DFT results

According to r2SCAN, L12 VIr3 has a volume of the conventional unit cell (Z = 1) of 55.28 Å³.
According to r2SCAN, BaAg3(PO4)2 (P-1) has a cell volume V (14 atoms) of 191.7 Å³.
According to HSE06, monoclinic Cu2CdSiS2Se2 (C2, #5) has a unit cell volume of 336.1 Å³ and a number of atoms in the cell of 16.
According to PBE+D3(BJ), InTe (C2/m) has a unit cell volume (Z = 4) of 244.1 Å³.
According to r2SCAN, SnCdSSe (P2/m) has a cell volume (Z = 2) of 191.3 Å³ and a volume per atom of 23.91 Å³.
At the r²SCAN+rVV10 level, trigonal AgAu2TaTe4 (P3m1, #156) shows a unit cell volume (8 atoms) of 201.8 Å³.
At the PBEsol level, trigonal Pt2Pd3Ge2Si3 (P3m1, #156) shows a unit cell volume (Z = 1) of 166.6 Å³.
At the PET-OMat-S (machine-learned potential) level, rhombohedral ZnPbAs2 (R3m, #160) shows a unit cell volume (hexagonal axes) of 331.4 Å³ and a number of formula units Z of 3.
According to PET-OMAD-S (machine-learned potential), tetragonal NbW7 (P4/mmm, #123) has a unit cell volume (8 atoms) of 127.2 Å³ and a volume per atom of 15.90 Å³.
At the r²SCAN+rVV10 level, monoclinic Bi4InS7 (Cm, #8) shows a cell volume of 593.3 Å³ and a number of formula units Z of 2.
According to r2SCAN, triclinic Na6GaNb3Si6O24 (P1, #1) has a volume of the unit cell of 503.2 Å³, a number of atoms in the cell of 40 and a volume per atom of 12.58 Å³.
According to MACE-MPA-0 (machine-learned potential), orthorhombic MnFe2Ru2Ni7 (Pmmm, #47) has a volume of the unit cell (12 atoms) of 141.7 Å³ and a volume per atom of 11.81 Å³.
At the r²SCAN+rVV10 level, Heusler MgNi2Sb shows a unit-cell volume of 225.8 Å³ and a number of atoms in the cell of 16.
At the PET-OMat-S (machine-learned potential) level, BAs (P63/mmc) shows a cell volume V of 50.69 Å³ and a number of formula units Z of 2.
According to r2SCAN, rhombohedral Na2Nd3Te2Se3 (R3m, #160) has a unit-cell volume (hexagonal axes, Z = 3) of 884.1 Å³ and a volume per atom of 29.47 Å³.
At the GFN1-xTB (tight binding) level, hexagonal Ga4SbN3 (P63mc, #186) shows a cell volume V of 257.3 Å³ and a number of formula units Z of 2.
According to LDA, tetragonal SnGeO4 (I41md, #109) has a unit cell volume of 253.2 Å³ and a number of formula units Z of 4.
At the PBE level, MgC2 (I4/mmm) shows a unit cell volume of 74.82 Å³, a number of formula units Z of 2 and a volume per atom of 12.47 Å³.
According to r²SCAN+rVV10, tetragonal Lu2HO2F (P42mc, #105) has a volume of the unit cell (12 atoms) of 141.4 Å³ and a volume per atom of 11.78 Å³.
At the GFN1-xTB (tight binding) level, tetragonal ordered AlAs0.5P0.5 (P-4m2, #115) shows a unit cell volume of 85.80 Å³ and a number of atoms in the cell of 4.
At the PBE0 level, cubic Fe2MnGa (Fm-3m, #225) shows a unit cell volume of 222.7 Å³ and a number of atoms in the cell of 16.
At the SCAN0 level, tetragonal Mg2PbSiP4 (I-4, #82) shows a volume of the conventional unit cell (16 atoms) of 367.6 Å³.
At the PBEsol level, Eu2Mg4AgAu (Amm2) shows a unit cell volume (Z = 2) of 386.0 Å³.
According to PBEsol, rhombohedral InZrN2 (R-3m, #166) has a unit cell volume (hexagonal axes, 12 atoms) of 149.6 Å³.